Simulation summary

Bi2Ba6AsS (P21/c) by r2SCAN+rVV10 → N(E_F) 0.38 per eV per atom
AuAg2Ca3 (P4/mmm) by r²SCAN → N(E_F) 0.78 per eV per atom
Pu3AgTl4S8 (R-3m) by r2SCAN+rVV10 → N(E_F) 0.56 per eV per atom
Ag2Ba (I41/amd) by r²SCAN → N(E_F) 0.47 per eV per atom
C14 Laves phase Fe2Ti (P63/mmc) by r²SCAN → N(E_F) 0.51 per eV per atom
Ga2CoLa8 (C2/m) by r²SCAN → N(E_F) 0.80 per eV per atom
Zr6FeSb2 (P-62m) by r²SCAN → N(E_F) 0.64 per eV per atom
RhRuLaP2 (I-4m2) by r²SCAN → N(E_F) 0.35 per eV per atom
Pd2Se3 (R-3c) by r²SCAN → N(E_F) 0.46 per eV per atom
AlGa4Zn7 (P-3m1) by r²SCAN → N(E_F) 0.27 per eV per atom
SnIn2Pt2RhY3 (Amm2) by r²SCAN → N(E_F) 0.66 per eV per atom
NaCeAu2P2 (P-3m1) by r²SCAN → N(E_F) 0.068 per eV per atom
V3La2Ge4 (P21/c) by r²SCAN → N(E_F) 0.55 per eV per atom
Mg3AuSn (Pmma) by r²SCAN → N(E_F) 0.32 per eV per atom
Hf3Ru2Ag (P4/mmm) by r²SCAN → N(E_F) 0.43 per eV per atom
CuLa4N2 (Cmcm) by r²SCAN → N(E_F) 0.61 per eV per atom
UCrGa2 (P21/m) by r²SCAN → N(E_F) 0.34 per eV per atom
Pb4CdRb3 (Pmmn) by r²SCAN → N(E_F) 0.32 per eV per atom
Zn2AuCu2Ni2 (C2/m) by r²SCAN → N(E_F) 0.46 per eV per atom
VSbTe4 (C2/m) by r2SCAN+rVV10 → N(E_F) 0.37 per eV per atom
AuPd2Hf (P4/mmm) by r²SCAN → N(E_F) 0.31 per eV per atom
Pt2Sc5As (I4/mcm) by r²SCAN → N(E_F) 0.66 per eV per atom
Bi2In6Ba (P4/mmm) by r2SCAN+rVV10 → N(E_F) 0.44 per eV per atom
AlCoMnB2 (Amm2) by r²SCAN → N(E_F) 0.46 per eV per atom